{"formula": "H24K2Mg7Na6Zn", "sg": "R-3", "xc": "r²SCAN", "static permittivity that screens a point charge": 16.6}